Calculated properties

Task: estimate the r2SCAN meta-GGA result for LaMnAgGe2 (space group I-4m2).
Answer: unit cell volume 204.3 Å³ and number of atoms in the cell 10

Task: estimate the rVV10 result for Mg2In2S2Se3 (space group P-3m1).
Answer: conventional cell volume 227.2 Å³, number of atoms in the cell 9 and volume per atom 25.25 Å³

Task: estimate the r2SCAN meta-GGA result for FePd (iron palladium) (space group Fddd).
Answer: unit cell volume 220.1 Å³, number of formula units Z 8 and volume per atom 13.76 Å³

Task: estimate the r2SCAN meta-GGA result for Ti4Nb2SnB10S2 (space group P-6m2).
Answer: volume of the conventional unit cell 208.0 Å³, number of formula units Z 1 and volume per atom 10.95 Å³

Task: estimate the PET-MAD-S 1.6 (machine-learned potential) result for Pt3Te2Se (space group R32).
Answer: unit cell volume (hexagonal axes, 36 atoms) 759.3 Å³

Q: What does r2SCAN meta-GGA give for RuN (space group F-43m)?
A: The cell volume V (Z = 4) is 93.60 Å³.

Task: estimate the PET-OMat-S (machine-learned potential) result for AgRh3Ni4Pt (space group Cm).
Answer: volume of the conventional unit cell 240.0 Å³, number of atoms in the cell 18 and volume per atom 13.34 Å³

Q: What does HSE06 hybrid DFT give for Cs2PdBr4 (space group I4/mmm)?
A: The unit cell volume (Z = 2) is 621.0 Å³ and the volume per atom is 44.36 Å³.

Task: estimate the r2SCAN meta-GGA result for Ca3Pd3Pt (space group Cmcm).
Answer: unit cell volume 609.8 Å³ and number of formula units Z 4

Q: What does PET-OMat-S (machine-learned potential) give for Pt8Sn (space group I4/mmm)?
A: The volume of the conventional unit cell is 288.8 Å³ and the number of atoms in the cell is 18.

Task: estimate the HSE12s result for SrPbNb2O8 (space group C2/m).
Answer: cell volume 408.9 Å³ and number of formula units Z 2

Q: What does r2SCAN meta-GGA give for Ba3Sr7 (space group Amm2)?
A: The unit cell volume is 1188 Å³ and the number of formula units Z is 2.